First-principles data

Within r2SCAN, RaRh2 (Fd-3m) (remark: the magnetic order is undecided) is found to have a magnetic moment of 0.14 μB/atom. TlCuSe (P4/nmm) was studied in r2SCAN+rVV10, where its density equals 8.61 g/cm³, its energy above competing phases equals 26 meV/atom and its cohesive energy equals 3.35 eV/atom. hexagonal molybdenum phosphide (P-6m2) (at a pressure of 8 GPa) was studied in PET-OMAD-S (machine-learned potential), where its shear modulus (Hill average) equals 127.0 GPa, its Young's modulus (Hill average) equals 326.9 GPa, its elastic constant C11 equals 350.7 GPa, its elastic constant C12 equals 157.7 GPa, its elastic constant C13 equals 215.9 GPa and its elastic constant C33 equals 484.1 GPa. monoclinic In(NH3)2F3 (C2/m) was studied in HSE06, where its computed band gap equals 6.18 eV. monoclinic CsAg3Re4O16 (C2) was studied in r2SCAN, where its formation energy equals -1.54 eV/atom. Within r2SCAN, the (001) face of B1 germanium carbide (6.5 Å thick) (remark: doubtful) is found to have a work function of 4.72 eV. Within r2SCAN, cubic LiPt2Cd (Fm-3m) is found to have a formation energy of -0.41 eV/atom. antifluorite sodium sulphide was studied in PBE, where its hole mass (harmonic mean over directions) equals 0.954 m_e. cubic Hg4SeS3 (P-43m) was studied in PET-OMAD-S (machine-learned potential), where its transverse speed of sound in a polycrystal equals 1.336 km/s and its elastic Debye temperature equals 151.3 K. tetragonal LiBiO2 (P4mm) was studied in HSE06, where its computed smallest direct gap equals 2.410 eV. inverse perovskite La3SnN was studied in r2SCAN, where its phonon-limited resistivity at 300 K along the best direction in r2SCAN equals 44.21 μΩ cm, its ratio of the highest to the lowest resistivity by direction in r2SCAN equals 1, its phonon-limited resistivity at 77 K by Ziman's formula in r2SCAN equals 8.49 μΩ cm, its rise of the phonon-limited resistivity with temperature at 300 K in r2SCAN equals 0.36 % per K, its Drude lifetime of the electrons at 300 K in r2SCAN equals 6.5 fs and its plasma energy in r2SCAN equals 4.13 eV. Within r2SCAN, tetragonal ScMgSn2 (P4/mmm) is found to have a phonon-limited resistivity at 300 K along the best direction in r2SCAN of 19.10 μΩ cm, a ratio of the highest to the lowest resistivity by direction in r2SCAN of 1.42, a phonon-limited resistivity at 77 K by Ziman's formula in r2SCAN of 4.07 μΩ cm, a rise of the phonon-limited resistivity with temperature at 300 K in r2SCAN of 0.349 % per K, a Drude lifetime of the electrons at 300 K in r2SCAN of 5.7 fs and a plasma energy in r2SCAN of 6.34 eV.